First-principles data

When Cu3Pd5 [P4/mmm] is calculated with r²SCAN, the E_form is -0.09 eV per atom.